## Mo4Zn5Ga5 in Cmmm, spin-orbit: if heavy
r2SCAN with the coupling to phonons results
r2SCAN electronic specific heat coefficient γ, including any spin-orbit correction: 28.65 mJ/(mol K²)

## La3ZnAlS7 in P63
r2SCAN results
abs(C_Q) for Zn: 47.7 MHz
highest nuclear quadrupole resonance frequency of zinc: 14.3 MHz
V_zz(Al): -0.42 ×10²¹ V/m²
η_Q(Al): 0.00
abs(C_Q) for Al: 1.49 MHz
highest nuclear quadrupole resonance frequency of aluminum: 0.448 MHz

## CsPbCrCl6 in P312
r2SCAN+U+rVV10 results
abs(C_Q) for Cl: 20.4 MHz
highest nuclear quadrupole resonance frequency of chlorine: 11.1 MHz

## Sn5Mn3Br16 in Cm, monoclinic
r2SCAN+U+rVV10 results
number of electrons in occupied 3d states per Mn atom: 5.2
DOS-weighted average of E − E_VBM over occupied Mn 3d states: -3.82 eV
number of electrons in occupied 5s states per Sn atom: 2.0
DOS-weighted average of E − E_VBM over occupied Sn 5s states: -5.02 eV
number of electrons in occupied 5p states per Sn atom: 1.5
number of electrons in occupied 4p states per Br atom: 5.4